Computed values

According to r2SCAN+SOC, Hf2ZrCo in P4/mmm has a magnetocrystalline anisotropy constant of 1.06 MJ/m³, a magnetic anisotropy energy (MAE) of 0.51 meV per magnetic atom and a spin-only magnetisation of 0.18 T.
According to r2SCAN+SOC, GeMnSc2Si in C2/m has a magnetocrystalline anisotropy constant of 0.089 MJ/m³ and a magnetic anisotropy energy (MAE) of 0.048 meV per magnetic atom.